{"formula": "half-Heusler HfIrBi", "sg": "F-43m", "xc": "DFT (r2SCAN)", "ΔEf [eV/atom]": -0.71}
{"formula": "RbNaRhCl6", "sg": "P312", "xc": "r2SCAN+rVV10", "ΔEf [eV/atom]": -1.36}
{"formula": "PdGe0.75Si0.25", "sg": "Pnma", "case": "random alloy", "xc": "DFT (r2SCAN)", "ΔEf [eV/atom]": -0.44}
{"formula": "Lu2Sc3AgSe8", "sg": "R3m", "xc": "MACE-MPA-0 (machine-learned potential)", "ΔEf [eV/atom]": -1.54}
{"formula": "SnMoS4", "sg": "Cm", "xc": "rVV10", "ΔEf [eV/atom]": -0.45}
{"formula": "DyPt4In", "sg": "F-43m", "xc": "DFT (r2SCAN)", "ΔEf [eV/atom]": -0.89}
{"formula": "RbHfAsS", "sg": "P4/nmm", "xc": "DFT (r2SCAN)", "ΔEf [eV/atom]": -1.32}
{"formula": "Y2ZnPtO6", "sg": "C2/m", "xc": "MS2", "remark": "doubtful: it includes the strain energy of another functional's geometry", "ΔEf [eV/atom]": -2.24}
{"formula": "La2EuRhPt2Pb3", "sg": "Amm2", "xc": "DFT (r2SCAN)", "ΔEf [eV/atom]": -0.91}
{"formula": "Ag2Ga10Sn", "sg": "Fmmm", "xc": "DFT (r2SCAN)", "ΔEf [eV/atom]": 0.17}
{"formula": "KNa2YCl6", "sg": "R-3", "xc": "TM", "ΔEf [eV/atom]": -2.15}
{"formula": "Hf2VRh9", "sg": "P-3m1", "xc": "DFT (r2SCAN)", "ΔEf [eV/atom]": -0.65}